DFT results

rSCAN gives ZrCoPtZn [F-43m, #216] (constrained to the ZrCoNiZn lattice) an electronic DOS in a window of about ±0.2 eV centered on the Fermi energy of 0.286 states/eV per atom, an avg. Fermi velocity vF of 4.881 10⁵ m/s, a spin polarization P close to the Fermi level of 89.12 % and a maximum spin magnetic moment on a single atom of 1.224 μB.
PBEsol+SOC gives NbMo3 [Fm-3m, #225] an electronic DOS in a window of about ±0.2 eV centered on the Fermi energy of 0.529 states/eV per atom and an avg. Fermi velocity vF of 6.820 10⁵ m/s.
MN15-L predicts that full-Heusler MnCo2Sn (biaxial ε∥ = +3%, (001) plane) has an electronic DOS in a window of about ±0.2 eV centered on the Fermi energy of 0.796 states/eV per atom, an avg. Fermi velocity vF of 3.461 10⁵ m/s, a spin polarization P close to the Fermi level of -53.72 % and a maximum spin magnetic moment on a single atom of 3.839 μB. Experimentally, unstrained MnCo2Sn (L2_1, Fm-3m) has an ordered moment of 4 μB (for Mn).
TM predicts that RuPdCo [P3m1, #156] has an electronic DOS in a window of about ±0.2 eV centered on the Fermi energy of 1.026 states/eV per atom, a spin polarization P close to the Fermi level of -32.73 % and a maximum spin magnetic moment on a single atom of 2.007 μB.
HSE06 gives CrFeSe2 [P-4m2, #115] (remark: not the ground state) an electronic DOS in a window of about ±0.2 eV centered on the Fermi energy of 0.294 states/eV per atom, a spin polarization P close to the Fermi level of -0.95 % and a maximum spin magnetic moment on a single atom of 3.110 μB.
AM05 predicts that Sn2GePb5 [Cmm2] (+1% biaxial strain in the (001) plane) has an electronic DOS in a window of about ±0.2 eV centered on the Fermi energy of 0.229 states/eV per atom, a strain energy of 0.870 meV atom⁻¹ and an average of the two in-plane principal stresses (tension taken as positive) of 0.372 GPa.
PBEsol predicts that Hf4FeCu3 [P4/mmm, #123] has an electronic DOS in a window of about ±0.2 eV centered on the Fermi energy of 1.026 states/eV per atom, a spin polarization P close to the Fermi level of 5.86 %, a shear modulus (VRH average) of 41.69 GPa, an isotropic Young's modulus in the Voigt–Reuss–Hill (VRH) scheme of 114.3 GPa, a c11 of 187.5 GPa and a c12 of 123.5 GPa.
PBEsol gives Hf3TiP4 [P3m1] an electronic DOS in a window of about ±0.2 eV centered on the Fermi energy of 0.274 states/eV per atom, a shear modulus (VRH average) of 90.65 GPa, an isotropic Young's modulus in the Voigt–Reuss–Hill (VRH) scheme of 227.0 GPa, a c11 of 229.5 GPa, a c12 of 102.7 GPa and a c13 of 111.3 GPa.
r2SCAN predicts that ScMgPd6 [P4/mmm, #123] has an electronic DOS in a window of about ±0.2 eV centered on the Fermi energy of 0.883 states/eV per atom.
r2SCAN gives Nb3MoC4 [I4/mmm, #139] an electronic DOS in a window of about ±0.2 eV centered on the Fermi energy of 0.418 states/eV per atom, a shear modulus (VRH average) of 203.3 GPa, an isotropic Young's modulus in the Voigt–Reuss–Hill (VRH) scheme of 503.2 GPa, a c11 of 665.9 GPa, a c12 of 155.7 GPa and a c13 of 139.4 GPa.
PBEsol predicts that CdCoNiPb [F-43m, #216] has an electronic DOS in a window of about ±0.2 eV centered on the Fermi energy of 0.801 states/eV per atom, an avg. Fermi velocity vF of 3.401 10⁵ m/s, a spin polarization P close to the Fermi level of -32.94 %, a shear modulus (VRH average) of 35.05 GPa, an isotropic Young's modulus in the Voigt–Reuss–Hill (VRH) scheme of 94.80 GPa and a c11 of 130.6 GPa.
LDA gives Ni [Im-3m, #229] an electronic DOS in a window of about ±0.2 eV centered on the Fermi energy of 1.948 states/eV per atom, an avg. Fermi velocity vF of 2.479 10⁵ m/s, a spin polarization P close to the Fermi level of -42.49 %, a maximum spin magnetic moment on a single atom of 0.450 μB and an energy relative to fcc of 106.4 meV atom⁻¹. As measured, Ni (fcc, Fm-3m) has an ordered moment of 0.6 μB (for Ni, 0 K, neutron diffraction).
PBEsol predicts that Ca2GaSi3 [Pmm2] has an electronic DOS in a window of about ±0.2 eV centered on the Fermi energy of 0.387 states/eV per atom, an unscreened plasma energy averaged over polarisation directions of 4.827 eV and an orientationally averaged ρλ figure of merit of 14.80 10⁻¹⁶ Ω m².
LDA gives Ru7Pt [Fmm2] an electronic DOS in a window of about ±0.2 eV centered on the Fermi energy of 0.852 states/eV per atom.
r2SCAN predicts that Hg2Al [P63mc, #186] has an electronic DOS in a window of about ±0.2 eV centered on the Fermi energy of 0.360 states/eV per atom.
PBEsol gives Pd4Se [P-421c] (-3% biaxial strain in the (001) plane) an electronic DOS in a window of about ±0.2 eV centered on the Fermi energy of 0.438 states/eV per atom, a strain energy of 12.22 meV atom⁻¹ and an average of the two in-plane principal stresses (tension taken as positive) of -3.921 GPa.